Calculated properties

Al2O3 (Pna21), Ti on Al's site, site 4a at 0.17 0.03 0 | HSE | (0/1+) thermodynamic transition level above the valence band edge: 3.84 eV | (0/1+) thermodynamic transition level below the conduction band edge: 3.16 eV | (1-/0) thermodynamic transition level above the valence band edge: 6.15 eV | (1-/0) thermodynamic transition level below the conduction band edge: 0.85 eV
Zn3Se2S (Cc), interstitial H | DD-RSH-CAM | (1-/1+) thermodynamic transition level above the valence band edge: 2.22 eV | (1-/1+) thermodynamic transition level below the conduction band edge: 1.10 eV
Cd2Na3AsO6 (C2/m, monoclinic), vanadium-for-cadmium substitution | HSE (remark: further charges may be stable) | (2+/3+) thermodynamic transition level above the valence band edge: 0.05 eV | (2+/3+) thermodynamic transition level below the conduction band edge: 2.92 eV | (1+/2+) thermodynamic transition level above the valence band edge: 0.98 eV | (1+/2+) thermodynamic transition level below the conduction band edge: 1.98 eV
amorphous Al28.57Mg14.29O57.14 (at.%), point defect N_O, ⟨…⟩ over sites | HSE (remark: this method failed its lab check; a learned potential made the glass) | (0/1+) thermodynamic transition level above the valence band edge: 1.59 eV | (0/1+) thermodynamic transition level below the conduction band edge: 3.58 eV | (1-/0) thermodynamic transition level above the valence band edge: 1.93 eV | (1-/0) thermodynamic transition level below the conduction band edge: 3.24 eV | (1-/1+) thermodynamic transition level above the valence band edge: 1.76 eV | (1-/1+) thermodynamic transition level below the conduction band edge: 3.41 eV